Computed values

r²SCAN gives NbCuAuZn (P4mm) a Nb 4d electron count per atom (filled states) of 4.4, a centroid of the occupied Nb 4d PDOS (EF = 0) of -2.09 eV, a Cu 3d electron count per atom (filled states) of 9.7, a centroid of the occupied Cu 3d PDOS (EF = 0) of -3.38 eV, an Au 5d electron count per atom (filled states) of 9.7 and a centroid of the occupied Au 5d PDOS (EF = 0) of -5.16 eV. r²SCAN gives SrZn2Sn2 (I4/mmm) a Zn 3d electron count per atom (filled states) of 10, a centroid of the occupied Zn 3d PDOS (EF = 0) of -7.72 eV, a Sn 5s electron count per atom (filled states) of 1.7, a centroid of the occupied Sn 5s PDOS (EF = 0) of -7.32 eV, a Sn 5p electron count per atom (filled states) of 3.4 and a centroid of the occupied Sn 5p PDOS (EF = 0) of -3.05 eV.